Simulation summary

## Cd5Te4S [R3m, #160]
r2SCAN+rVV10 and r2SCAN results
largest longitudinal e: 0.20 C/m²
largest longitudinal d: 4.0 pC/N
largest shear d: 5.9 pC/N
size of hydrostatic d: 0.9 pC/N
largest longitudinal g: 42.9 mV m/N
largest thickness coupling k2: 0.6 %

## CaMg2MoN4 [Pmn21]
r2SCAN results
largest longitudinal e: 1.19 C/m²
largest longitudinal d: 15.7 pC/N
largest shear d: 19.4 pC/N
size of hydrostatic d: 4.0 pC/N
largest longitudinal g: 124 mV m/N
largest thickness coupling k2: 8.8 %

## La3Au3Sb4 [I-43d, #220]
r2SCAN+rVV10 and r2SCAN results
largest longitudinal e: 0.51 C/m²
largest longitudinal d: 5.8 pC/N
largest shear d: 10.1 pC/N
size of hydrostatic d: 0.0 pC/N
largest longitudinal g: 23.2 mV m/N
largest thickness coupling k2: 0.8 %

## ZnMnSn2O6 [R3, #146]
r2SCAN+U and HSE06 results
largest longitudinal e: 0.57 C/m²
largest longitudinal d: 3.1 pC/N
largest shear d: 5.5 pC/N
size of hydrostatic d: 3.1 pC/N
largest longitudinal g: 26.4 mV m/N
largest thickness coupling k2: 1.1 %

## Sr2ScGaO5 [Ima2]
r2SCAN results
largest longitudinal e: 0.63 C/m²
largest longitudinal d: 4.8 pC/N
largest shear d: 8.7 pC/N
size of hydrostatic d: 3.2 pC/N
largest longitudinal g: 36.4 mV m/N
largest thickness coupling k2: 1.7 %

## Sr2ZnSnS5 [Cmc2_1, #36]
r2SCAN results
largest longitudinal e: 0.72 C/m²
largest longitudinal d: 18.8 pC/N
largest shear d: 18.6 pC/N
size of hydrostatic d: 12.7 pC/N
largest longitudinal g: 100 mV m/N
largest thickness coupling k2: 5.5 %

## TeOF2 [P2_1, #4]
r2SCAN+rVV10 and r2SCAN results
largest longitudinal e: 0.58 C/m²
size of hydrostatic d: 4.7 pC/N
largest longitudinal g: 300 mV m/N
largest thickness coupling k2: 6.6 %
largest shear thickness coupling k2: 26.8 %
largest clamped film e31f: 1.01 C/m²

## Ca2MoO5 [C2, #5]
r2SCAN results
largest longitudinal e: 0.62 C/m²
largest longitudinal d: 11.1 pC/N
largest shear d: 13.1 pC/N
size of hydrostatic d: 3.7 pC/N
largest longitudinal g: 164 mV m/N
largest thickness coupling k2: 6.1 %

## ZnGa2S4 [P-42m, #111]
r2SCAN results
largest longitudinal e: 0.15 C/m²
largest longitudinal d: 1.6 pC/N
largest shear d: 3.0 pC/N
size of hydrostatic d: 0.0 pC/N
largest longitudinal g: 20.1 mV m/N
largest thickness coupling k2: 0.2 %

## Ca2MgP2 [Cmc2_1, #36]
r2SCAN results
largest longitudinal e: 0.39 C/m²
largest longitudinal d: 8.5 pC/N
largest shear d: 13.1 pC/N
size of hydrostatic d: 2.7 pC/N
largest longitudinal g: 63.4 mV m/N
largest thickness coupling k2: 1.6 %

## CdTe [P6_422, #181]
r2SCAN+rVV10 and r2SCAN results
largest longitudinal e: 0.00 C/m²
largest longitudinal d: 0.0 pC/N
largest shear d: 15.9 pC/N
size of hydrostatic d: 0.0 pC/N
largest longitudinal g: 0.0 mV m/N
largest thickness coupling k2: 0.0 %

## Fe5Si3O12 [Cc]
r2SCAN+U and HSE06 results
largest longitudinal e: 0.31 C/m²
largest longitudinal d: 1.4 pC/N
largest shear d: 1.3 pC/N
size of hydrostatic d: 0.9 pC/N
largest longitudinal g: 8.5 mV m/N
largest thickness coupling k2: 0.2 %